Calculated properties

## Rb2MgThTe4 (P2/m)
r²SCAN+rVV10 results
volume: 37.0 Å³ per atom

## SrPtGe3 (I4mm)
DFT (PBEsol) results
volume: 20.2 Å³ per atom

## RuB (Immm)
optB88-vdW results
volume: 10.5 Å³ per atom

## AuCaSi (P-6m2)
optPBE-vdW results
volume: 21.4 Å³ per atom

## Ag2AlRu6Nb3 (Immm)
HSE03 results
volume: 14.9 Å³ per atom

## LiZn2AlO4 (I-42m)
optB88-vdW results
volume: 11.3 Å³ per atom

## In2SnS (I-42d)
BEEF-vdW results
volume: 33.4 Å³ per atom

## In3Pt2Sc2Ge (Cm)
r2SCAN meta-GGA results
volume: 19.7 Å³ per atom